1. rock-salt CaO (space group Fm-3m): GGA-PBEsol mean coefficient of linear thermal expansion at room temperature 11.82 10⁻⁶/K, thermodynamic Grüneisen parameter γth at room temperature 1.599, heat capacity at constant pressure (300 K) 42.86 J/(mol K), entropy at 298.15 K 40.08 J/(mol K) [experiment: linear thermal expansion coefficient = 13.6 10⁻⁶/K (293 to 1473 K), Grüneisen parameter = 1.27, heat capacity = 42.05 J/(mol K) (lime, 298 K), standard entropy = 38.1 J/(mol K) (cubic, 298 K)]
2. LaNiGe (space group P4/nmm): PBEsol+DMFT γ 7.425 mJ/(mol K²)
3. YRhO3 (space group Pnma): r²SCAN heat capacity at 50 K and constant volume 12.5 J/(mol K), heat capacity at 100 K and constant volume 38.5 J/(mol K), heat capacity at 200 K and constant volume 76.0 J/(mol K), heat capacity at 298 K and constant volume 96.0 J/(mol K), heat capacity at 600 K and constant volume 116.0 J/(mol K), heat capacity at 1000 K and constant volume 121.5 J/(mol K)
4. CaRh3GaSi (space group P-6m2): r²SCAN convex hull distance ΔE_hull 13 meV atom⁻¹, E_coh 5.15 eV atom⁻¹, total DOS at the Fermi energy 0.43 per eV per atom, bare Sommerfeld coefficient 6.12 mJ/(mol K²), D_calc 7.44 g/cm³
5. Rb4PbO4 (space group P-1): r²SCAN vib. entropy (50 K) 61.2 J/(mol K), vib. entropy (100 K) 144.0 J/(mol K), vib. entropy (200 K) 260.1 J/(mol K), vib. entropy (298 K) 339.3 J/(mol K), vib. entropy (600 K) 487.8 J/(mol K), vib. entropy (1000 K) 600.3 J/(mol K)
6. CaNiSi2 (space group P6_3/mmc), uniaxially strained by -1% along [0001]: PBEsol+DMFT γ 2.812 mJ/(mol K²)
7. YScAl2 (space group P4/mmm): r²SCAN convex hull distance ΔE_hull 35 meV atom⁻¹, E_coh 4.28 eV atom⁻¹, total DOS at the Fermi energy 0.39 per eV per atom, bare Sommerfeld coefficient 3.64 mJ/(mol K²), D_calc 3.67 g/cm³
8. MgGaVO4 (space group P4_122): r²SCAN+U vib. entropy (50 K) 2.8 J/(mol K), vib. entropy (100 K) 16.1 J/(mol K), vib. entropy (200 K) 59.5 J/(mol K), vib. entropy (298 K) 103.6 J/(mol K), vib. entropy (600 K) 205.8 J/(mol K), vib. entropy (1000 K) 289.8 J/(mol K)
9. Sr4Ag2O (space group I4/mmm): r²SCAN convex hull distance ΔE_hull 80 meV atom⁻¹, E_coh 3.19 eV atom⁻¹, total DOS at the Fermi energy 0.35 per eV per atom, bare Sommerfeld coefficient 5.74 mJ/(mol K²), D_calc 4.63 g/cm³
10. Nd2Ni2Cd (space group P4/mbm): r²SCAN convex hull distance ΔE_hull 21 meV atom⁻¹, total DOS at the Fermi energy 0.63 per eV per atom, bare Sommerfeld coefficient 7.40 mJ/(mol K²), D_calc 8.06 g/cm³
11. Zn2(PO4)(OH) (space group P-1): r²SCAN vib. entropy (50 K) 10.8 J/(mol K), vib. entropy (100 K) 39.6 J/(mol K), vib. entropy (200 K) 99.0 J/(mol K), vib. entropy (298 K) 151.2 J/(mol K), vib. entropy (600 K) 269.1 J/(mol K), vib. entropy (1000 K) 370.8 J/(mol K)
12. a-In0.66Ga0.24Sn0.1O1.55: r²SCAN+rVV10 (remark: a learned potential made the glass) vibrational entropy (300 K) 2.57 k_B per atom, zero point energy EZP 63.4 meV atom⁻¹
13. Hf4CoGa (space group P4/mcc): PBEsol+DMFT γ 19.452 mJ/(mol K²)
14. ScMgSn (space group I4/mmm): r²SCAN convex hull distance ΔE_hull 0.0 meV atom⁻¹, E_coh 3.53 eV atom⁻¹, total DOS at the Fermi energy 0.32 per eV per atom, bare Sommerfeld coefficient 2.25 mJ/(mol K²), D_calc 4.54 g/cm³, heat of formation with spin-orbit effects included -0.532 eV atom⁻¹
15. Y2PdGe3 (space group Pmm2): r²SCAN convex hull distance ΔE_hull 37 meV atom⁻¹, E_coh 4.85 eV atom⁻¹, total DOS at the Fermi energy 0.35 per eV per atom, bare Sommerfeld coefficient 4.92 mJ/(mol K²), D_calc 6.70 g/cm³
16. Ta4N5 (space group I4/m): r²SCAN, harmonic upper-to-lower edge frequency ratio of the lowest phonon band gap (r2SCAN, 1 if no gap) 1.6, r2SCAN ZPE 69.0 meV atom⁻¹, phonon entropy at 298 K calculated with r2SCAN 181.8 J/(mol K)